DFT results

NaZr2N3 (Immm) was studied in r2SCAN, with polar phonons by Feynman's polaron, where its effective mass of the large electron polaron equals 0.429 m0.

defect chalcopyrite zinc gallium selenide was studied in r2SCAN+rVV10, with polar phonons by Feynman's polaron, where its effective mass of the large electron polaron equals 0.177 m0.

Within r2SCAN+rVV10, with polar phonons by Feynman's polaron, ZnB2Se4 (I-4) is found to have an effective mass of the large electron polaron of 0.288 m0.

Zn2(SO4)S (P21) was studied in r2SCAN, with polar phonons by Feynman's polaron, where its effective mass of the large electron polaron equals 0.549 m0.